Computed values

1. Zr$_{6}$AsCl$_{15}$ in Im-3m, cubic: DFT (r2SCAN) first-neighbor distance r(Zr–As) 2.50 Å, first-neighbor distance r(Zr–Cl) 2.56 Å
2. HfGaSi in Cmcm, orthorhombic: DFT (r2SCAN) nearest-neighbour spacing d(Si–Si) 2.50 Å, nearest-neighbour spacing d(Ga–Ga) 2.64 Å, first-neighbor distance r(Hf–Si) 2.70 Å
3. Zr$_{2}$N$_{2}$Se in P-3m1, trigonal: DFT (r2SCAN) first-neighbor distance r(Zr–N) 2.15 Å, first-neighbor distance r(Zr–Se) 2.92 Å
4. C$_{16}$H$_{11}$N$_{3}$ in P-1, triclinic: r2SCAN+rVV10 first-neighbor distance r(C–H) 1.08 Å, first-neighbor distance r(C–N) 1.32 Å, nearest-neighbour spacing d(C–C) 1.36 Å